We ran AM05 on α-Mg2C3 and found that its m_e* is 0.46 m_e.
When the Ag-Au compound Ag3Au in I4/mmm, tetragonal is calculated with r2SCAN, the volume-specific absorption cross-section σ_abs/V of a small sphere in H₂O (400–700 nm) is 48 μm²/μm³ and the volume-specific absorption cross-section σ_abs/V of a small sphere in H₂O (700–1350 nm) is 0.66 μm²/μm³.
When Li2ZrTeO6 in R3, rhombohedral is calculated with r2SCAN, the computed lowest direct bandgap is 4.08 eV and the computed electronic band gap E_g with SOC included is 3.75 eV. Measurements on it find a band gap of 4.06 eV.
When the Ca-Ni-Cu compound CaNiCu11 in C2/m, monoclinic is calculated with r2SCAN, the mean Bader basin volume V_Bader of Ca is 12.5 Å3, the mean Bader basin volume V_Bader of Ni is 12.5 Å3 and the mean Bader basin volume V_Bader of Cu is 12.9 Å3.
We ran r2SCAN on the Ti-V-Rh compound Ti4VRh3 in P4/mmm, tetragonal and found that its average volume per atom is 14.8 Å³/atom.
We ran OFR2 on neutral iron on the silicon site (site 2 of 4) in lanthanum ruthenium iron silicide La2RuFeSi4 in Amm2, orthorhombic (32-atom simulation cell, with respect to the elemental phases) (remark: doubtful: it includes the strain energy of another functional's geometry) and found that its formation energy is 2.20 eV.
When VSnO4 in Pmn21 is calculated with r2SCAN, the average volume per atom is 12.1 Å³/atom.
We ran r2SCAN on the sodium lithium germanide NaLi3Ge2 in Pnma, orthorhombic and found that its imaginary dielectric function ε_2 (interband only) at 3 eV is 7.5 and its imaginary dielectric function ε_2 (interband only) at 5 eV is 7.9.